Computed values

Compound & Symmetry & Method & Neel temperature [K] & Mean field temperature [K] & Curie Weiss temperature [K] & Magnon bandwidth [meV] & Fastest magnon speed [km/s] & Slowest magnon speed [km/s] \\
\hline
CaMn$_{3}$O$_{5}$ & #11 & r²SCAN+U & 237 & 486 & 285 & 124 & 6.9 & 4.3 \\